DFT (r2SCAN) predicts that ordered Mg0.4Cd0.2Zn0.4S in P1 has a conventional cell volume of 436.6 Å³ and a number of atoms in the cell of 20. LDA+U predicts that CoCl2 (cobalt chloride) in P-3m1 has a conventional cell volume of 57.48 Å³ and a number of atoms in the cell of 3. DFT (r2SCAN) gives Mo2IrNiSi2 in F-43m a conventional cell volume of 1478 Å³ and a number of formula units Z of 16. r²SCAN+rVV10 predicts that OsOBr2 in Immm has a conventional cell volume (Z = 2) of 166.1 Å³ and a volume per atom of 20.76 Å³. PET-OMat-S (machine-learned potential) gives CsGeClI2 in Pmmm a conventional cell volume of 196.3 Å³ and a number of formula units Z of 1. GAM predicts that Ti3Pd4 intermetallic in I4/mmm has a conventional cell volume of 225.5 Å³ and a number of atoms in the cell of 14. SevenNet-l3i5 (machine-learned potential) gives W2GeSi3 in Amm2 a conventional cell volume of 169.6 Å³, a number of formula units Z of 2 and a volume per atom of 14.13 Å³. PET-OMat-S (machine-learned potential) predicts that Bi2TaNb3Ge4Sb2 in I4mm has a conventional cell volume (24 atoms) of 483.2 Å³. r²SCAN+U gives CaLaFeO4 (calcium lanthanum iron oxide) in I4mm a conventional cell volume of 182.7 Å³ and a number of atoms in the cell of 14. DFT (LDA) predicts that B1 GdAs has a conventional cell volume of 189.6 Å³ and a number of atoms in the cell of 8. r²SCAN+rVV10 predicts that AgInUTe3 (silver indium uranium telluride) in Cmcm has a conventional cell volume of 741.8 Å³ and a number of formula units Z of 4. r²SCAN+rVV10 predicts that CaTlI3 (calcium thallium iodide) in P21/m has a conventional cell volume (Z = 2) of 408.9 Å³. BEEF-vdW gives Ge3SSe2 in C2/c a conventional cell volume (Z = 4) of 546.3 Å³ and a volume per atom of 22.76 Å³. DFT (PBEsol) predicts that BaTiAs2 (barium titanium arsenide) in P63/mmc has a conventional cell volume (Z = 2) of 188.6 Å³. MACE-MPA-0 (machine-learned potential) gives ZrRhNiGa intermetallic in F-43m a conventional cell volume of 244.0 Å³ and a number of formula units Z of 4. MACE-MPA-0 (machine-learned potential) predicts that ordered Ga0.75Al0.25N in Cm has a conventional cell volume (16 atoms) of 183.1 Å³ and a volume per atom of 11.44 Å³.